{"compound": "CdNaSb", "space_group": "#62", "system": "p-type carriers", "method": "HSE06+SOC", "Seebeck coefficient at 300 K and a carrier concentration of 1e+18 cm⁻³ [μV K⁻¹]": 376, "Seebeck coefficient at 300 K and a carrier concentration of 1e+19 cm⁻³ [μV K⁻¹]": 205, "Seebeck coefficient at 300 K and a carrier concentration of 1e+20 cm⁻³ [μV K⁻¹]": 93, "Seebeck coefficient at 300 K and a carrier concentration of 1e+21 cm⁻³ [μV K⁻¹]": 23}